Calculations on Rb₃PdF₆ (P2₁/c) with r2SCAN yield a largest spin moment within a sphere of 0.61 μB and a best other order less best altermagnet of -0.8 meV per magnetic atom.